1. orthorhombic tungsten ditelluride: vdW-DF3-opt2 volume of the conventional unit cell 310.3 Å³, number of atoms in the cell 12
2. tetragonal BaRh<sub>2</sub>Sb<sub>2</sub> (I4/mmm, #139): r2SCAN meta-GGA volume of the conventional unit cell (10 atoms) 250.3 Å³, volume per atom 25.03 Å³
3. rhombohedral Sc<sub>4</sub>MgHf<sub>2</sub> (R-3m, #166): r2SCAN meta-GGA volume of the conventional unit cell (hexagonal axes, Z = 3) 500.4 Å³
4. tetragonal Ti<sub>2</sub>Si (I4/mcm, #140): DFT-LDA volume of the conventional unit cell 177.1 Å³, number of formula units Z 4
5. wurtzite aluminum phosphide (P6<sub>3</sub>mc, #186): PBE+D4 volume of the conventional unit cell (4 atoms) 81.11 Å³
6. orthorhombic TiW (Cmme, #67): MACE-MPA-0 (machine-learned potential) volume of the conventional unit cell 131.5 Å³, number of formula units Z 4
7. orthorhombic La<sub>3</sub>Cu (Pnma, #62): DFT (PBEsol) volume of the conventional unit cell (16 atoms) 467.3 Å³
8. TaN (P63/mmc): MACE-MPA-0 (machine-learned potential) volume of the conventional unit cell 43.42 Å³, number of atoms in the cell 4, volume per atom 10.86 Å³
9. cubic TbHg (Pm-3m, #221): DFT (PBEsol) volume of the conventional unit cell 50.22 Å³, number of formula units Z 1
10. monoclinic RbCaFe<sub>2</sub>Cl<sub>8</sub> (C2/m, #12): r2SCAN+U+rVV10 volume of the conventional unit cell (24 atoms) 698.2 Å³
11. trigonal SnSi<sub>5</sub> (P3m1, #156): DFT-LDA volume of the conventional unit cell (6 atoms) 130.6 Å³
12. rhombohedral Ca<sub>2</sub>ZrSnO<sub>6</sub> (R3m, #160): DFT (PBEsol) volume of the conventional unit cell (hexagonal axes) 409.1 Å³, number of formula units Z 3, volume per atom 13.64 Å³
13. monoclinic ordered SrAs<sub>1.5</sub>P<sub>1.5</sub> (Cm, #8): MACE-MPA-0 (machine-learned potential) volume of the conventional unit cell (16 atoms) 382.2 Å³
14. trigonal Na<sub>2</sub>PdC<sub>2</sub> (P-3m1, #164): DFT-LDA volume of the conventional unit cell (Z = 1) 84.77 Å³
15. trigonal KNaZn<sub>2</sub>Sb<sub>2</sub> (P-3m1, #164): PET-OMat-S (machine-learned potential) volume of the conventional unit cell 177.1 Å³, number of formula units Z 1
16. orthorhombic Al<sub>3</sub>PAs<sub>2</sub> (Imm2, #44): DFT-LDA volume of the conventional unit cell 258.2 Å³, number of formula units Z 2